First-principles data

Q: What does r²SCAN give for a neutral Ti vacancy in Ti4NbN4 [I4/m] (36-atom cell, from the pure elements)?
A: The defect formation energy is 3.74 eV.